Calculations on C₁₇H₁₃NO₃ [P1̄] with r2SCAN+rVV10 yield a hull distance of 225 meV/atom, an atomization energy per atom of 5.28 eV per atom and a mass per unit volume of 1.47 g/cc.
With r²SCAN, we obtain for Y₃Mg₃PtCuAg [P6̄] a volume of 22.1 Å^3/atom.
Calculations on p-type carriers in ordered CuIn₀.₅Al₀.₅Te₂ [I4̄2m] with HSE06 + spin-orbit coupling yield a Seebeck coefficient (1e+18 cm⁻³ doping, 300 K) of 445 uV/K, a Seebeck coefficient (1e+19 cm⁻³ doping, 300 K) of 252 uV/K, a Seebeck coefficient (1e+20 cm⁻³ doping, 300 K) of 95 uV/K and a Seebeck coefficient (1e+21 cm⁻³ doping, 300 K) of 29 uV/K.
With MACE-MPA-0 (machine-learned potential), we obtain for Ir₂In₃ [P3̄m1] an elastic tensor component C44 of 48.01 GPa, a ν (Hill average) of 0.325, an isotropic aggregate VP of 3.879 km s⁻¹, a shear sound speed (polycrystalline) of 1.977 km s⁻¹ and a Debye temperature from elastic wave velocities of 242.8 K.
Calculations on interstitial Ag in Ag₄P₂S₇ [C2/c] with r2SCAN with HSE06 band edges yield a ZPL for capture of a valence-band hole (initial charge state -1) of 1.62 eV, a reorganisation energy λ for hole capture by a centre of charge -1 of 0.54 eV, an average phonon energy for hole capture in charge state -1 of 26 meV, a Huang–Rhys factor S (lower bound, hole capture, q = -1) of 20.5, a crossing-point barrier for nonradiative multiphonon hole capture by the center in charge state -1 of 0.54 eV and a luminescence peak if a centre of charge -1 captures a hole radiatively of 1.08 eV.
Calculations on amorphous Si73Ta14Al13 oxynitride with 27% N with r²SCAN (remark: a learned potential made the glass) yield an energy of formation per atom of -2.332 eV per atom.
Calculations on Hf₂TiVO₈ [Pmmn] with r²SCAN yield a magnetic moment per atom of 0.08 Bohr magnetons per atom.
Calculations on Al4TiO8 [C2/m] (at 300 K) with r²SCAN yield a third-order anharmonic force in classically sampled thermal configurations as a percent of the harmonic force of 13, a percentage contribution of four-phonon processes to the scattering of heat-carrying phonons of 6 and a coherence contribution to lattice thermal conductivity in percent of 4.
Calculations on PbYGaCl₆ [P4₂nm] with r2SCAN + spin-orbit coupling yield a magnitude of the valence-band spin splitting of 0.00 meV, a spin-splitting energy ΔE (CB) of 72 meV and a spin-splitting parameter α of the conduction band of 0.43 eV Å.
Calculations on Cmcm HfSi2(001) on Pnma GdAlO3(001) with r2SCAN+rVV10 (remark: this method failed a lab check: work of separation) yield a work of separation of 1.43 J m⁻².
With r2SCAN+rVV10 shifted to the HSE06 gap, we obtain for NaReCl₆ [C2/m] a calculated blueshift of the absorption onset from the bandgap of 0.01 eV, a photon energy at which the direct absorption coefficient reaches 10 μm⁻¹ of 1.10 eV, an absorption coefficient at 589 nm from direct transitions of 1.8 per μm and an ideal solar cell efficiency η (thickness L = 0.5 μm, direct absorption) of 25.6 %.
With HSE, we obtain for a substitutional Ti impurity at the Ga site in beta-Ga₂O₃ (Wyckoff position 4i (0.34, 0, 0.19)) (remark: further charges may be stable) a donor ionization energy (1+/0) of 0.75 eV.
Calculations on a (110)-oriented surface of MgYPdAg [F4̄3m] (7.2 Å thin film) with HSE yield a calculated E_gap of 0.00 eV.
Calculations on Rb₂Tm₂PuS₆ [C2/m] with HSE (remark: 4f levels left out) yield a calculated E_gap of 2.14 eV.
With r²SCAN, we obtain for Ba3PrRhO6 [R-3c] a Rh–O nearest-neighbor distance of 2.12 Å, a Pr–O nearest-neighbor distance of 2.39 Å and a Ba–O nearest-neighbor distance of 2.72 Å.
With r²SCAN, we obtain for BaZn(SeO₃)₂ [P2₁/c] an average QTAIM atomic volume of Ba of 24.1 Å^3, an average QTAIM atomic volume of Zn of 10.9 Å^3, an average QTAIM atomic volume of Se of 17.1 Å^3 and an average QTAIM atomic volume of O of 15.8 Å^3.